Task: estimate the r2SCAN+rVV10 result for BrCl3HgRb2 (Immm, #71).
Answer: volume 34 Å³ per atom